First-principles data

K1 P3 (space group I4/mcm)
functional: DFT-LDA
volume of the conventional unit cell (16 atoms): 429.6 Å³
volume per atom: 26.85 Å³

TiRhCu2 (space group P4/mmm)
functional: SG4
unit cell volume: 51.59 Å³
number of atoms in the cell: 4

Al4 Co1 Cu1 Ni2 (space group Pmmm)
functional: DFT (PBE)
unit-cell volume (8 atoms): 98.11 Å³
volume per atom: 12.26 Å³

CuZnAsBr (space group R3m)
functional: PBE+D3(BJ)
unit cell volume (hexagonal axes, 12 atoms): 270.1 Å³
volume per atom: 22.51 Å³

Co1 Hf1 O6 Sn1 (space group P6$_{3}$22)
functional: r2SCAN+U+rVV10
cell volume V (18 atoms): 198.9 Å³
volume per atom: 11.05 Å³

CaH2 (space group Fm-3m)
functional: DFT-LDA
cell volume: 148.5 Å³
number of formula units Z: 4

MgBeH4 (space group Cmcm)
functional: r2SCANh
volume of the conventional unit cell: 212.6 Å³
number of atoms in the cell: 24

Ca2 Sr1 Zn1 (space group P4mm)
functional: PET-OMAD-S (machine-learned potential)
cell volume V (4 atoms): 137.1 Å³